When MnBr2·2H2O [C2/m] is calculated with r²SCAN+U+rVV10, the E_hull is 0.0 meV/atom and the crystallographic density D_x is 3.22 g/cm³. Measurements on it find a density of 3.102 g/cm³ (single crystal, 298 K, X-ray density, X-ray Weissenberg).
We ran DFT (r2SCAN) on tin-119 Mössbauer spectra of Sn6Mg5Ca [C2/m, #12] and found that its average Mössbauer isomer shift (IS) referenced to CaSnO3 or SnO2 is 2.35 mm/s.
We ran DFT (r2SCAN) on Al7Mg2 [P-31m, #162] and found that its interband part of Im ε(ω) at a photon energy of 0.5 eV is 136, its interband part of Im ε(ω) at a photon energy of 0.75 eV is 92, its interband part of Im ε(ω) at a photon energy of 1 eV is 57, its interband part of Im ε(ω) at a photon energy of 1.25 eV is 44, its interband part of Im ε(ω) at a photon energy of 1.5 eV is 35 and its interband part of Im ε(ω) at a photon energy of 2 eV is 22.
We ran DFT (r2SCAN) on IrCa3NaO6 [R-3c, #167] and found that its average Bader volume of Na is 7.5 Å3, its average Bader volume of Ca is 11.7 Å3, its average Bader volume of Ir is 10.9 Å3 and its average Bader volume of O is 13.9 Å3.